First-principles data

Crystal, Space group, Case, Theory, Remark, Result
rhombohedral Ba2CaB2O6, "R-3m, no. 166", -, GGA-PBEsol, -, static dielectric constant κ 13.0
monoclinic LaY3Pd4, "Pm, no. 6", -, r²SCAN, -, La 5d electron count per atom (filled states) 2.2; La 5d-band center vs. EF (occupied states) -2.26 eV; La 4f electron count per atom (filled states) 0.2; La 4f-band center vs. EF (occupied states) -2.33 eV; Y 4d electron count per atom (filled states) 1.9; Y 4d-band center vs. EF (occupied states) -2.18 eV
Ba4Mg2AgAuSn4, Imm2, -, r²SCAN, without LO-TO splitting, highest phonon wavenumber at q = 0 (without LO–TO splitting) 256 cm-1
hexagonal VSi2, -, gallium dissolved at low concentration, r²SCAN, it replaces Si, E_sol at the solubility limit 0.41 eV; misfit volume ΔV 3.1 Å³ per solute atom
tetragonal Ho2Ni2Sn, "P4/mbm, no. 127", -, r²SCAN, -, average Bader charge of Ho 1.45 e; average Bader charge of Ni -1.04 e; average Bader charge of Sn -0.83 e
tetragonal Cu6TaNbTe8, "P-4m2, no. 115", -, r2SCAN+rVV10, -, vibrational free energy at 50 K 24 meV per atom; vibrational free energy at 100 K 19 meV per atom; vibrational free energy at 200 K -6 meV per atom; vibrational free energy at 298 K -41 meV per atom; vibrational free energy at 600 K -194 meV per atom; vibrational free energy at 1000 K -456 meV per atom
monoclinic In2AlGaSSe3, "Cm, no. 8", -, rVV10, -, cell volume per atom 27.1 Å³ per atom
tetragonal YNiBC, "P4/nmm, no. 129", electron transport, r2SCAN + spin-orbit coupling, "The undoped crystal's own electrons and holes change the coefficient by 10 μV/K or more up to 10²¹ per cm³ at 300 K, up to 10²¹ at 600 K and up to 10²¹ at 900 K, and the second set's often at heavier doping and lower temperature too. Those values hang on the overlap, and on giving electrons and holes the same relaxation time. r2SCAN can close a real gap. HSE06 gives these bands no gap", Seebeck coefficient at 600 K and a carrier concentration of 1e+18 cm⁻³ -9 uV/K; Seebeck coefficient at 600 K and a carrier concentration of 1e+19 cm⁻³ -9 uV/K; Seebeck coefficient at 600 K and a carrier concentration of 1e+20 cm⁻³ -8 uV/K; Seebeck coefficient at 600 K and a carrier concentration of 1e+21 cm⁻³ -8 uV/K
hexagonal La2O3, P-3m1, F on O's site next to interstitial O, PBE0, F_O–O_i(-1) has rearranged away from the named sites, E_bind (energy cost of separating the pair) for F_{O} (q = +1) + O_{i} (q = -2) ⇌ (F_{O}-O_{i}) (q = -1) 1.20 eV
orthorhombic PbMo3Te3, "Imma, no. 74", (102) surface, r2SCAN+rVV10, -, surface energy σ 0.30 J/m²
orthorhombic Sr2SiO4, -, "(100) surface, Sr-terminated, with O, 2 O, Si and Sr2O2 beneath, from the bulk band edges", HSE06, -, E_vac − E_CBM 0.09 eV
triclinic MgSc2VO6, "P1, no. 1", -, HSE06, -, largest unsigned sphere-projected magnetic moment among vanadium sites 0.76 μ_B
hexagonal La3BeAlS7, "P63, no. 173", "La on the Al site, growth conditions most conducive to defect formation", r2SCAN with HSE06 band edges, -, formation energy for EF in the middle of the band gap 1.72 eV
rhombohedral Li2YInBr6, "R3, no. 146", -, r2SCAN + spin-orbit coupling, -, VB spin splitting 18 meV; spin-orbit-induced spin splitting in the conduction band 72 meV
Zr2PbC MAX phase, -, -, r²SCAN, -, formation energy -0.80 eV/atom
monoclinic SnGeO3, "P21/c, no. 14", -, r2SCAN+rVV10, -, EFG Vzz (Sn) -21.2 ×10²¹ V/m²; electric field gradient asymmetry η at the tin nucleus 0.52; EFG Vzz (Ge) 2.57 ×10²¹ V/m²; electric field gradient asymmetry η at the germanium nucleus 0.82; unsigned quadrupole coupling constant (QCC) of Ge 12.2 MHz; Ge NQR frequency ν_NQR (highest line) 1.92 MHz